First-principles data

compound; symmetry; functional; energy above hull [meV/atom]; cohesive energy [eV/atom]; states at Fermi level [per eV per atom]; unenhanced Sommerfeld coefficient [mJ/(mol K²)]; density [g/cm³]
cubic Ag7Pd; Fm-3m; r2SCAN; 0.0; 3.06; 0.22; 4.16; 10.57